With vdW-DF-C09, we obtain for CoNi (R-3m) a magnetic moment of 2.20 μB/formula unit. Calculations on BaNbCN (Cmce) with r²SCAN yield a magnetic moment of 0.00 μB/formula unit. Calculations on CrFe2Ni (Cmm2) with r²SCAN yield a magnetic moment of 5.3 μB/formula unit. Calculations on MnSb2 (I4/mcm) with LDA (VWN) (remark: other calculations of this phase find no net moment) yield a magnetic moment of 3.00 μB/formula unit. Calculations on MnAu5 (P-62m) with HSE06 (remark: other calculations of this phase find no net moment) yield a magnetic moment of 4.64 μB/formula unit. With HSE06, we obtain for ScTi(BO3)2 (P-1) a magnetic moment of 0.00 μB/formula unit. With r²SCAN, we obtain for 2H delafossite AuAlO2 a magnetic moment of 0.00 μB/formula unit. Calculations on TcIr3 (P63/mmc) with r²SCAN yield a magnetic moment of 0.00 μB/formula unit. Calculations on Sr6FeCoC8 (P-1) with HSE06 (remark: another spin order may be lower) yield a magnetic moment of 1.94 μB/formula unit. With r²SCAN, we obtain for zinc-blende beryllium selenide (F-43m) a magnetic moment of 0.00 μB/formula unit. With r²SCAN, we obtain for NiPd6Au (P4/mmm) a magnetic moment of 2.84 μB/formula unit. With GGA-PBEsol, we obtain for Gd2O2S (I4/mmm) (remark: another spin order may be lower) a magnetic moment of 14.0 μB/formula unit. Calculations on Ta2VBi (P42/mmc) with r2SCAN+rVV10 yield a magnetic moment of 0.00 μB/formula unit. With r²SCAN, we obtain for RhCo (R-3m) (remark: not the ground state) a magnetic moment of 2.72 μB/formula unit. With r²SCAN, we obtain for MgTa2N4 (P212121) a magnetic moment of 0.00 μB/formula unit. Calculations on BaCu3O4 (Cmmm) with LDA yield a magnetic moment of 0.00 μB/formula unit. With r2SCAN+D4, we obtain for CdB2O3F2 (P31m) a magnetic moment of 0.00 μB/formula unit. Calculations on Sr3LaMg4 (P4/mmm) with r²SCAN (remark: the magnetic order is undecided) yield a magnetic moment of 0.43 μB/formula unit. With HSEsol, we obtain for Sr2AsCl (R-3m) a magnetic moment of 0.00 μB/formula unit. Calculations on Mg4MoPt15 (P4/mmm) with r²SCAN yield a magnetic moment of 0.00 μB/formula unit. Calculations on NiAu (P4/nmm) with LDA yield a magnetic moment of 0.42 μB/formula unit. With r2SCAN+U, we obtain for KV4O10 (C2/m) (remark: the magnetic order is undecided) a magnetic moment of 1.00 μB/formula unit. With r2SCAN+rVV10, we obtain for HfTa2Sb (Cmcm) a magnetic moment of 0.00 μB/formula unit. Calculations on BaSr3 (Pm-3m) with GGA-PBEsol yield a magnetic moment of 0.00 μB/formula unit.